Calculated properties

crystal & space group & theory & result \\
\hline
Al$_{2}$RhRu$_{2}$Ti & P4mm & r²SCAN & cell volume V 82.19 Å³; number of atoms in the cell 6; volume per atom 13.70 Å³ \\
TiTa2Nb2N5 & C2/m & SevenNet-l3i5 (machine-learned potential) & unit cell volume 213.8 Å³; number of formula units Z 2 \\